r²SCAN predicts that a (001)-oriented Ni$_3$P surface (space group Cmcm, #63) (13.1 Å thick film) has a work function of 4.05 eV.
r²SCAN gives a (110)-oriented type-I clathrate Ba$_4$Si$_{23}$ surface (outermost layer a half-occupied layer of BaSi, subsurface Si) a work function of 3.68 eV.
GGA-PBEsol predicts that a (110)-oriented YGe$_3$ surface (space group Cmcm, #63) (3.9 Å thick film) has a work function of 3.34 eV.
optB86b-vdW gives a (110)-oriented TaPt surface (space group P4/mmm, #123) (17.8 Å thick film) a work function of 4.69 eV.